First-principles data

r²SCAN predicts that the (10$\bar{1}$1) surface of SrZrP$_{2}$ (R$\bar{3}$m) (outermost layer a half-occupied layer of Sr, subsurface P) has a work function φ of 3.0 eV.
HSE03+SOC predicts that the (100) surface of Nb2W2Mo3 (C2/m) (9.9 Å film) has a work function φ of 3.9 eV.
r2SCAN+rVV10 gives the (211) surface of RbWO$_{3}$ (Pm$\bar{3}$m) a work function φ of 2.7 eV.
r²SCAN gives the (110) surface of Ti$_{2}$NbSb (P4/mmm) (12.2 Å film) a work function φ of 4.2 eV.
r²SCAN predicts that the (10$\bar{1}$0) surface of ErCuGe (P6$_{3}$mc) (outermost layer a half-occupied layer of Er, subsurface CuGe) has a work function φ of 2.4 eV.
LDA predicts that a (110)-oriented film of Au$_{2}$Al (about 8 Å thick) (remark: doubtful) has a work function φ of 4.7 eV.
r²SCAN gives the (110) surface of Al$_{5}$Te$_{4}$Se$_{4}$ (F$\bar{4}$3m) a work function φ of 5.8 eV.
r²SCAN predicts that the (001) surface of CoPd$_{2}$ (C2/m) (5.9 Å film) (remark: doubtful: this method may have relaxed the cell to another structure than the given one) has a work function φ of 4.6 eV.
r²SCAN gives the (0001) surface of EuAg$_{5}$ (P6/mmm) (outermost layer 3 Ag, subsurface EuAg$_{2}$) a work function φ of 4.2 eV.
r²SCAN predicts that the (10$\bar{1}$1) surface of Ca$_{2}$RhAl$_{3}$ (P6$_{3}$/mmc) (outermost layer Al, subsurface Rh) has a work function φ of 3.6 eV.
r²SCAN gives the (001) surface of TiWN$_{2}$ (P4/mmm) (outermost layer TiN, subsurface WN) a work function φ of 3.1 eV.
r2SCAN+rVV10 gives the (0001) surface of K$_{2}$Sc$_{4}$S$_{5}$ (P$\bar{3}$m1) a work function φ of 3.1 eV.
r²SCAN gives the (10$\bar{1}$1) surface of MoFe$_{2}$ Laves phase a work function φ of 4.2 eV.
r²SCAN predicts that the (110) surface of cubic silicon diphosphide (outermost layer a half-occupied layer of P, subsurface Si$_{2}$P$_{2}$) has a work function φ of 5.1 eV.
r2SCAN+D4 gives the (10$\bar{1}$4) surface of Pt$_{7}$Te$_{2}$ (R32) a work function φ of 4.6 eV.
GGA-PBEsol predicts that the (110) surface of zircon-type gadolinium chromate(V) (7.6 Å film) has a work function φ of 4.6 eV.
r²SCAN gives the (10-10) surface of LaZnGa (P63/mmc) (ending in ZnGa over ZnGa) a work function φ of 4.0 eV.
r²SCAN gives the (001) surface of Sm3Ir2Si2 (Cmcm) (ending in Sm over Si) a work function φ of 2.5 eV.
r2SCAN+rVV10 gives the (10$\bar{1}$) surface of In$_{3}$BiTe (P2$_{1}$/m) (outermost layer In, subsurface Te) a work function φ of 4.7 eV.
r²SCAN predicts that the (10$\bar{1}$1) surface of La$_{7}$Pt$_{3}$ (P6$_{3}$mc) (outermost layer 3 La, subsurface La) has a work function φ of 2.6 eV.
r²SCAN predicts that the (111) surface of Sc6Tl2O (Fm-3m) has a work function φ of 3.8 eV.
GAM gives a (110) film of CaLaZnIn (about 8 Å thick, with Ba for the outermost Ca) a work function φ of 2.6 eV.
GGA-PBEsol gives the (010) surface of CuTiGe (Pnma) (7.6 Å film) a work function φ of 4.4 eV.
HSEsol gives the (100) surface of Zr$_{2}$Co$_{2}$Sn (P4/mbm) (3.5 Å film) a work function φ of 3.5 eV.